Calculations on AlFeSr2O5 [#46] with r2SCAN+U yield a formation energy of -2.83 eV atom⁻¹.
Calculations on Sm2Bi [P-62m] with r²SCAN (remark: 4f moments left out) yield a site magnetic moment (max.) of 0.25 μ_B, a Js of 0.15 T, a magnitude of the spin polarisation of the Fermi-level density of states of 26 % and an E(lowest non-FM order) − E(FM) of 5 meV per magnetic atom.
With r2SCAN+rVV10, from the optical spectrum, we obtain for Al2Zn2Sr [#139] a Drude plasma energy ħω_p of 6.04 eV.
Calculations on IrRbCl6 [#148] with r2SCAN+rVV10 yield a magnetic moment of 0.00 μB/atom.
With GGA-PBE, we obtain for HgSi2O4 [#74] a hole density-of-states effective mass of 3.49 m₀, a splitting between the top two valence bands at the VBM of 2.40 eV and a smallest energy separation to the next band among states near the valence band maximum of 2.03 eV.
With PBEsol on HSE06 bands + spin-orbit coupling, we obtain for antifluorite diberyllium carbide (+0.8% biaxial strain in the (001) plane) (remark: doubtful) an electron mobility perpendicular to the strained plane at room temperature of 962.9 cm² V⁻¹ s⁻¹.
Calculations on MoWGe2Si2 [#8] with r²SCAN yield a mean density of states in a window of roughly ±0.4 eV centred on EF of 0.136 states/eV per atom.
Calculations on CaC6 [#191] with PBEsol with the coupling to phonons yield an electronic heat capacity coefficient γel of 7.73 mJ/(mol K²).
Calculations on Ga2NiTb [#63] with r²SCAN yield a volume per atom of 17.2 Å^3/atom.
Calculations on PaAgSe3 [#63] (temperature: 300) with scattering in proportion to the density of states in r2SCAN with spin-orbit coupling yield a thermopower of the undoped material at room temperature with DOS-proportional scattering of 83 μV/K.
With SevenNet-0 (machine-learned potential), we obtain for AlNbC [#129] a lowest optical phonon frequency at Γ (imaginary shown as negative) of 109.9 cm-1.
Calculations on a neutral Zn vacancy (site 1 of 4) in Zn4S3Se [P3m1] (32-atom cell, from the pure elements) with PBEsol+D3(BJ) (remark: doubtful: it includes the strain energy of another functional's geometry) yield an energy of formation of 3.65 eV.
Calculations on AlCaSiH [#156] (on the lattice of SrAlSiH) with LDA (remark: doubtful: the gap is so narrow that the bands may be inverted) yield a CBM effective mass of 0.24 m₀.
With r²SCAN, we obtain for TiThO4 [#14] (temperature: 300) a lattice thermal conductivity along the most conductive direction at room temperature (BTE, r2SCAN) of 3.27 W/m·K, a Tr(κL)/3 of the isotopically pure material at room temperature (BTE, r2SCAN functional) of 2.93 W/m·K, a relative weight of four-phonon processes in the scattering of heat-conducting phonons at room temperature (r2SCAN Boltzmann transport) of 8 % and a mean free path above which phonons carry half of the heat at room temperature (Boltzmann transport, r²SCAN) of 16.2 nm.
With r²SCAN, we obtain for silver hexacyanoiridate(III) [#12] a magnetic moment of 0.00 μB/atom.
With r²SCAN, we obtain for CrNi6O8 [#166] a highest spin magnetic moment among all atomic sites of 2.280 μ_B.